Calculations on Zr6AlGa2N3 (C2/m, No. 12) with DFT-r2SCAN yield a cell volume V (24 atoms) of 388.3 Å³. Calculations on Ba3Cu2O5 (Immm, No. 71) with DFT-PBEsol yield a cell volume V of 316.1 Å³, a number of formula units Z of 2 and a volume per atom of 15.80 Å³. With DFT-r2SCAN, we obtain for La5Cd2Sn (I4/mcm, No. 140) a cell volume V of 1037 Å³ and a number of formula units Z of 4. Calculations on CaOsBr6 (C2/m, No. 12) with r²SCAN+rVV10 yield a cell volume V of 550.7 Å³, a number of formula units Z of 2 and a volume per atom of 34.42 Å³. Calculations on KLuMgSe3 (Cmcm, No. 63) with DFT-r2SCAN yield a cell volume V (Z = 4) of 673.2 Å³. With DFT-r2SCAN, we obtain for NaTlF4 (I41/amd) a cell volume V of 308.9 Å³ and a number of atoms in the cell of 24. Calculations on VNi3P3 (Cmcm, No. 63) with r²SCAN+rVV10 yield a cell volume V (Z = 4) of 341.0 Å³ and a volume per atom of 12.18 Å³. Calculations on thiospinel CuRh2S4 with r²SCAN+D4 yield a cell volume V of 930.7 Å³ and a number of formula units Z of 8. With r²SCAN+rVV10, we obtain for BiI3-type vanadium triiodide a cell volume V (hexagonal axes, Z = 6) of 837.8 Å³ and a volume per atom of 34.91 Å³. Calculations on Co2P (Fm-3m) with DFT-PBEsol yield a cell volume V (12 atoms) of 132.3 Å³ and a volume per atom of 11.03 Å³. With DFT-PBE, we obtain for NiCl2 (R-3m) a cell volume V (hexagonal axes, 9 atoms) of 211.5 Å³. Calculations on HfAu (Pmma, No. 51) with HISS (remark: doubtful: it relaxed to a cell whose proportions differ from the given one's by over 8%) yield a cell volume V (4 atoms) of 77.74 Å³.